r²SCAN predicts that Sr₂CO₄ (No. 62) has a volume of the unit cell (28 atoms) of 336.6 Å³ and a volume per atom of 12.02 Å³.

PBE+D3(BJ) gives HfPt₃S₈ (hafnium platinum sulfide) (No. 12) a volume of the unit cell of 463.8 Å³ and a number of formula units Z of 2.

r²SCANh predicts that alpha-Ti (P63/mmc) has a volume of the unit cell (2 atoms) of 34.46 Å³.

r²SCAN+rVV10 gives La2Bi4O8Te (P4/mmm) a volume of the unit cell of 304.6 Å³, a number of formula units Z of 1 and a volume per atom of 20.31 Å³.